{"compound": "HfUTe4", "space_group": "No. 10", "method": "r2SCAN+rVV10", "formation energy from the elements [eV/atom]": -0.9}
{"compound": "Li4UO5", "space_group": "I4/m", "system": "+0.75% biaxial strain in the (001) plane", "method": "DFT-PBEsol", "calculated min. direct gap [eV]": 2.168}
{"compound": "K2SiF6 (110) on a BaF2 (110) substrate, lattice match 2", "method": "r2SCAN+rVV10 with HSE06 band edges", "valence band offset of the film with respect to the substrate [eV]": -1.17, "conduction band offset of the film with respect to the substrate [eV]": 0.201}
{"compound": "Ga2TiMg", "space_group": "No. 123", "system": "+1.6% uniaxial strain parallel to [001]", "method": "DFT-r2SCAN", "volume per atom [Å^3/atom]": 16}